Computed values

G0W0 and the Bethe-Salpeter equation, for the lowest exciton, which may be dark or indirect predicts that olivine-type Cd₂GeO₄ (Pnma, orthorhombic) (geometry: r2SCAN) has a theoretical optical band gap energy of 3.01 eV. In the lab, it shows a band gap of 3.15 eV (indirect).